DFT results

r2SCAN + spin-orbit coupling predicts that holes in the valence band of PdGeO₄ in C2/m, #12 has a maximum power factor divided by relaxation time at 300 K of 16 ×10¹⁰ W/(m K² s), a maximum power factor divided by relaxation time at 600 K of 34 ×10¹⁰ W/(m K² s) and a maximum power factor divided by relaxation time at 900 K of 46 ×10¹⁰ W/(m K² s).

r2SCAN + spin-orbit coupling gives electron carriers in double perovskite NaLaMgTeO₆ a maximum power factor divided by relaxation time at 300 K of 3.0 ×10¹⁰ W/(m K² s), a maximum power factor divided by relaxation time at 600 K of 8.1 ×10¹⁰ W/(m K² s) and a maximum power factor divided by relaxation time at 900 K of 14 ×10¹⁰ W/(m K² s).